Calculated properties

According to PET-OMat-S (machine-learned potential), W3MoC2Si2 [P3m1] has a conventional cell volume (8 atoms) of 103.4 Å³.

According to r2SCAN, triclinic BaAl2O4 [P1] has a conventional cell volume (28 atoms) of 412.2 Å³.

According to PBE, HfTiSi2 [Pmc21] has a conventional cell volume of 129.6 Å³ and a number of formula units Z of 2.

At the PET-OMat-S (machine-learned potential) level, tetragonal Ta7NbPt4 [I4mm] shows a conventional cell volume of 418.8 Å³, a number of formula units Z of 2 and a volume per atom of 17.45 Å³.

According to r2SCAN, CaLa2Ag9 [R-3m] has a conventional cell volume (hexagonal axes) of 786.2 Å³, a number of formula units Z of 3 and a volume per atom of 21.84 Å³.

According to r2SCAN, tetragonal ordered LaMg0.5Zn1.5Cu2 [P-4m2] has a conventional cell volume (10 atoms) of 188.6 Å³.

At the HSE06 level, Cs2KRbAu2P2 [Pm] shows a conventional cell volume of 264.8 Å³, a number of atoms in the cell of 8 and a volume per atom of 33.10 Å³.

According to PBEsol, tetragonal Hg3SSe2 [I-4m2] has a conventional cell volume of 331.7 Å³ and a number of atoms in the cell of 12.